PET-OMAD-S (machine-learned potential) gives orthorhombic SnTi3 a cell volume V of 277.6 Å³, a number of atoms in the cell of 16 and a volume per atom of 17.35 Å³.

DFT (r2SCAN) predicts that AlF3 (space group C2/m) has a cell volume V (16 atoms) of 188.8 Å³.

PBE+D4 predicts that monoclinic Al2PAs (space group Cm) has a cell volume V (24 atoms) of 515.9 Å³.

r2SCAN+D3(BJ) gives monoclinic Al2IBr (space group C2/m) a cell volume V of 573.9 Å³ and a number of formula units Z of 4.

r2SCANh predicts that monoclinic Al2BeS4 (space group Pc) has a cell volume V of 270.3 Å³ and a number of atoms in the cell of 14.

SevenNet-l3i5 (machine-learned potential) gives TiSiC2 (space group P3m1) a cell volume V (Z = 2) of 93.31 Å³.

DFT (PBEsol) predicts that tetragonal Hg3Mg2Te5 (space group I-4m2) has a cell volume V of 680.4 Å³ and a number of atoms in the cell of 20.

DFT (r2SCAN) gives Ba2FeNbO6 (space group I4/mmm) a cell volume V (20 atoms) of 267.1 Å³.

DFT (PBEsol) gives cubic CuAl (space group Pm-3m) a cell volume V of 25.72 Å³, a number of formula units Z of 1 and a volume per atom of 12.86 Å³.

PET-OMat-S (machine-learned potential) predicts that gamma-Ni2SiO4 has a cell volume V of 535.6 Å³ and a number of formula units Z of 8.

DFT (r2SCAN) predicts that orthorhombic Ge3O3N2 (space group Cmc2_1) has a cell volume V of 441.6 Å³ and a number of formula units Z of 4.

SG4 gives LaLu3S4TeSe (space group P1) a cell volume V (Z = 1) of 277.4 Å³.

rVV10 gives triclinic ThCaIBr5 (space group P1) a cell volume V of 295.4 Å³ and a number of formula units Z of 1.

DFT (PBEsol) predicts that triclinic Ga4Li4S4TeSe3 (space group P1) has a cell volume V of 351.7 Å³, a number of formula units Z of 1 and a volume per atom of 21.98 Å³.

DFT (r2SCAN) predicts that orthorhombic Ir3Cr (space group Pmmn) has a cell volume V of 107.9 Å³, a number of atoms in the cell of 8 and a volume per atom of 13.49 Å³.

PET-OMat-S (machine-learned potential) gives rhombohedral Al6GaP7 (space group R3m) a cell volume V (hexagonal axes) of 877.1 Å³ and a number of formula units Z of 3.

hybrid DFT (HSE06) gives orthorhombic AgNa4I5 (space group Immm) a cell volume V of 659.9 Å³ and a number of atoms in the cell of 20.

r2SCAN+U predicts that Mg2Ni3O8 (space group C2/m) has a cell volume V of 250.4 Å³ and a number of atoms in the cell of 26.

DFT (PBE) predicts that orthorhombic Mn3Ti3Si8 (space group Pmm2) has a cell volume V (14 atoms) of 191.7 Å³.

hybrid DFT (HSE06) predicts that cubic IrTaSi (space group F-43m) has a cell volume V (Z = 4) of 205.7 Å³.

optB88-vdW predicts that monoclinic RhYLi2O4 (space group P2/m) has a cell volume V of 86.39 Å³ and a number of formula units Z of 1.

r2SCAN+U predicts that K4CuNi3F12 (space group I4/mmm) has a cell volume V of 517.6 Å³, a number of formula units Z of 2 and a volume per atom of 12.94 Å³.

DFT (PBEsol) gives monoclinic NiCo2PdGe4 (space group Pm) a cell volume V (Z = 1) of 108.7 Å³.

SevenNet-0 (machine-learned potential) gives trigonal VZrHfN3 (space group P3m1) a cell volume V of 129.5 Å³ and a number of formula units Z of 2.